DFT results

| Formula | Space group | Functional | Total spin moment [μB/formula unit] |
|---|---|---|---|
| NaBa<sub>2</sub>O | No. 67 | GGA-PBEsol | 0.00 |